DFT results

1. calcite-type iron borate (space group R-3c, No. 167), temperature: 600 K: r2SCAN+U cubic forces at classical thermal displacements percent of harmonic 18, four phonon percent of heat carrying phonons scattering 8, tunnelling percent of conductivity 7
2. GaCrS3 (space group Pnma), at 600 K: r2SCAN cubic forces at classical thermal displacements percent of harmonic 23, four phonon percent of heat carrying phonons scattering 10, tunnelling percent of conductivity 2
3. CuSeO4 (space group C2/c), at 300 K: r2SCAN cubic forces at classical thermal displacements percent of harmonic 16, four phonon percent of heat carrying phonons scattering 17, tunnelling percent of conductivity 5
4. ordered Mg0.25Zn0.75Te (space group I-42m, No. 121), temperature: 300 K: r2SCAN+rVV10 cubic forces at classical thermal displacements percent of harmonic 22, four phonon percent of heat carrying phonons scattering 21, tunnelling percent of conductivity 1
5. RbMn2Cl5 (space group Cmcm), at 300 K: r2SCAN+U+rVV10 cubic forces at classical thermal displacements percent of harmonic 24, four phonon percent of heat carrying phonons scattering 14, tunnelling percent of conductivity 27
6. La3AuGeSe7 (space group P6_3, No. 173), temperature: 600 K: r2SCAN+rVV10 cubic forces at classical thermal displacements percent of harmonic 27, four phonon percent of heat carrying phonons scattering 10, tunnelling percent of conductivity 25
7. alpha-gallium fluoride, temperature: 600 K: r2SCAN cubic forces at classical thermal displacements percent of harmonic 24, four phonon percent of heat carrying phonons scattering 14, tunnelling percent of conductivity 11
8. ordered MoTe1.5Se0.5 (space group P-6m2, No. 187), temperature: 600 K: r2SCAN+rVV10 cubic forces at classical thermal displacements percent of harmonic 19, four phonon percent of heat carrying phonons scattering 5, tunnelling percent of conductivity 1